orthorhombic MnFe2Sn3 in Cmmm; Meep, on r²SCAN; polarization extinction ratio (PER) of the wire grid at 248 nm 33.5 dB; transmittance of the wire-grid polariser at a wavelength of 248 nm 45 %